Simulation summary

compound & symmetry & theory & average net Bader charge per V atom [e] & average net Bader charge per Ag atom [e] & average net Bader charge per Au atom [e] \\
\hline
VAgAu6 & P4/mmm & r2SCAN & 1.24 & 0.27 & -0.25 \\